Calculated properties

According to r²SCAN, Ag6InGa8 (R-3, No. 148) has a plasma frequency of 5.34 eV, a rms Fermi velocity of 8.14 ×10⁵ m/s, a resistivity times mean free path of 15.1 ×10⁻¹⁶ Ω m², a lowest plasma frequency of 4.01 eV, a highest plasma frequency of 5.89 eV and a resistivity times mean free path along best axis of 12.7 ×10⁻¹⁶ Ω m².
At the r2SCAN+rVV10 level, Sr2CaAs2 (Ibam) (at 600 K) shows a frequency below which heat is carried in 100 nm grains (50%) of 79 cm-1 and a frequency below which heat is carried in 100 nm grains (90%) of 215 cm-1.
At the r²SCAN level, KRh2As2(001) (I4/mmm, No. 139) shows a surface energy of 0.36 J/m2.
At the r²SCAN level, Ca2HfZrO6 (P21/c, No. 14) shows an elastic constant (C11) of 275 GPa, an elastic constant (C12) of 121 GPa, an elastic constant (C13) of 90.2 GPa, an elastic constant (C22) of 317 GPa, an elastic constant (C23) of 91.2 GPa and an elastic constant (C33) of 305 GPa.